[HSE06 hybrid DFT] Al4 Sc1 Ta2 (I4/mmm), 4f7/2 core orbital of tantalum: binding energy below the Fermi energy = 21.84 eV
[r2SCAN meta-GGA] anti-CdI2-type dititanium monoxide, 2p core orbital of titanium, reference: titanium, in space group 194: binding energy below the Fermi energy = 454.16 eV, core-electron binding energy shift (ΔCEBE) = 0.36 eV, ΔBE (initial-state contribution) = 0.35 eV, final-state contribution to the CLS = 0.02 eV
[r2SCAN meta-GGA] O8 Ru3 Ti1 (Immm), 2p core orbital of titanium, reference: titanium, in space group 194: binding energy below the Fermi energy = 455.50 eV, core-electron binding energy shift (ΔCEBE) = 1.70 eV, ΔBE (initial-state contribution) = 1.31 eV, final-state contribution to the CLS = 0.39 eV
[r2SCAN meta-GGA] Mg3 Ni2 Y4 (P2/m), 2p core orbital of magnesium, reference: magnesium, in space group 194: binding energy below the Fermi energy = 48.76 eV, core-electron binding energy shift (ΔCEBE) = -0.74 eV, ΔBE (initial-state contribution) = -0.73 eV, final-state contribution to the CLS = -0.01 eV
[r2SCAN meta-GGA] Cu2 Zn20 Zr1 (Fd-3m), 2p core orbital of copper, reference: copper, in space group 225: binding energy below the Fermi energy = 933.79 eV, core-electron binding energy shift (ΔCEBE) = 1.09 eV, ΔBE (initial-state contribution) = 1.12 eV, final-state contribution to the CLS = -0.03 eV
[r2SCAN meta-GGA] Ba6 Sb1 Se4 (Cmcm), 3d core orbital of selenium, reference: 2H-NbSe2, in space group 194: binding energy below the Fermi energy = 54.35 eV, core-electron binding energy shift (ΔCEBE) = 1.25 eV, ΔBE (initial-state contribution) = 0.62 eV, final-state contribution to the CLS = 0.63 eV